Formula & Symmetry & System & Functional & Remark & Thermopower at 300 K for a doping level of 1e+18 cm⁻³ [uV/K] & Thermopower at 300 K for a doping level of 1e+19 cm⁻³ [uV/K] & Thermopower at 300 K for a doping level of 1e+20 cm⁻³ [uV/K] & Thermopower at 300 K for a doping level of 1e+21 cm⁻³ [uV/K] \\
\hline
SnCdCu$_{2}$Se$_{2}$S$_{2}$ & No. 5 & hole carriers & r2SCAN+SOC & The undoped crystal's own electrons and holes change the coefficient by 10 μV/K or more up to 10¹⁹ per cm³ at 300 K, up to 10²⁰ at 600 K and up to 10²⁰ at 900 K, and the second set's often at heavier doping and lower temperature too. Those values, of which some even have their sign reversed, hang on the gap, and on giving electrons and holes the same relaxation time. r2SCAN usually makes a gap too narrow. HSE06 gives these bands a gap of 0.83 eV & 69 & 375 & 207 & 68 \\